DFT results

Crystal, Space group, Case, Method, Remark, Result
Si2CN4, Aea2, N self-interstitial, hybrid DFT (HSE06), -, (-3/-2) thermodynamic transition level above the valence band edge 4.63 eV; (-3/-2) thermodynamic transition level below the conduction band edge 1.16 eV
B1 NaH(100) on top of trigonal BaMg2Bi2(10-11), -, -, r2SCAN+rVV10 with HSE06 band edges, -, valence band step from the substrate to the film -2.85 eV; conduction band step from the substrate to the film 1.47 eV
AuAg3Ca, I4mm, -, DFT (r2SCAN), -, principal EFG component V_zz at the Ca site 2.30 ×10²¹ V/m²; η of the EFG at Ca 0.00; absolute value of eQV_zz/h at the calcium nucleus 2.27 MHz; highest zero-field quadrupole resonance frequency of the Ca nuclei 0.486 MHz
Pd(001) on Si3N4(10−10) (β-silicon nitride structure), -, -, r2SCAN+rVV10, this method failed its lab check, ideal work of separation (W_sep) 2.58 J/m2; work of adhesion (limited to the metal's work of cohesion) 2.58 J/m2; equilibrium contact angle 77 degrees
BaAgSF, P4/nmm, -, r2SCAN+rVV10, -, net spin moment 0.00 μB/atom
Zr5Hf4, I4/mmm, -, DFT (r2SCAN), -, density of states at the Fermi energy including spin-orbit interaction 1.36 per eV per atom; cohesion energy calculated with SO coupling 5.71 eV per atom
AuAsF7, P2_1/c, -, r2SCAN+rVV10, -, "bandgap pressure coefficient α_P -1.9 meV/GPa; theoretical band gap volume deformation potential 0.03 eV; theoretical logarithmic volume derivative of the minimum direct bandgap -0.01 eV; volume dependence of the magnetic moment, ∂ln m/∂ln V -0.25; bulk modulus (K) 15.0 GPa"
barium zirconium borate, R-3c, -, DFT (r2SCAN), -, "Ba c-axis RMS displacement at 298 K 0.106 angstrom; root mean square atomic displacement (Ba, ⊥ c, 298 K) 0.099 angstrom; Zr c-axis RMS displacement at 298 K 0.089 angstrom; root mean square atomic displacement (Zr, ⊥ c, 298 K) 0.069 angstrom; B c-axis RMS displacement at 298 K 0.094 angstrom; root mean square atomic displacement (B, ⊥ c, 298 K) 0.081 angstrom"
amorphous Ga0.9Ti0.1O1.13N0.28 on GaAs, -, -, r2SCAN with hybrid band edges, a learned potential made the glass; this method failed its lab check, conduction band step from the semiconductor to the insulator 0.167 eV; valence band step from the insulator to the semiconductor 2.562 eV
ZnCa2Sr, P4mm, -, DFT (r2SCAN), -, Im ε_inter at ħω = 3 eV 4.0; Im ε_inter at ħω = 5 eV 3.3
K2PtC4N4Br2, P2_1/c, -, r2SCAN+SOC, -, valence-band spin splitting 0.00 meV; VB spin-splitting coefficient α 0.00 eV Å; spin-orbit-induced spin splitting in the conduction band 0.00 meV; conduction-band spin-splitting constant α 0.00 eV Å
ordered Sc0.4Ga0.4In0.2N, Immm, -, hybrid DFT (HSE06), -, mass density 6.340 g/cm^3; average nearest-neighbor distance ⟨d_NN⟩ 2.158 angstrom; lattice parameter along the a axis 3.132 angstrom; b lattice parameter 4.469 angstrom; unit-cell parameter c 15.50 angstrom; Sc–neighbour distance averaged over the 6 closest atoms 2.216 angstrom
YbPdSn2, Cmcm, -, DFT (r2SCAN), -, real part of the dielectric function at 633 nm 0.09; ε″(633 nm) 18
Hf2InN, P63/mmc, "Nb substituting for Hf, 1 in 16", DFT-PBEsol, -, electronic density of states near the Fermi level (within about 0.4 eV) 0.351 states/eV per atom
La6Pd2PtN, P21/c, -, DFT (r2SCAN), -, formation energy relative to the convex hull 59 meV atom⁻¹; atomization energy per atom 5.10 eV per atom; mass density 7.55 g/cm^3; formation energy per atom including spin-orbit coupling -0.865 eV per atom
FeGaZn3O6, R3m, using the Zn3InFeO6 cell parameters, DFT-PBEsol, -, electronic density of states near the Fermi level (within about 0.4 eV) 0.271 states/eV per atom; DOS spin polarization near E_F -53.58 %; largest local magnetic moment (spin contribution) 2.239 Bohr magnetons